HSE06 run on a-Al0.56Mg0.25Si0.11Ti0.08O1.47 (remark: a learned potential made the glass) finished: computed gap with tail states = 4.460 eV
HSE06 run on amorphous silicon aluminum scandium magnesium oxynitride (Al/(Si+Al+Sc+Mg) = 0.34, Sc/(Si+Al+Sc+Mg) = 0.23, Mg/(Si+Al+Sc+Mg) = 0.07, N/(N+O) = 0.13) (remark: a learned potential made the glass) finished: computed gap with tail states = 4.501 eV
HSE06 run on a-Si0.65Ta0.35O2.17 (remark: a learned potential made the glass) finished: computed gap with tail states = 5.296 eV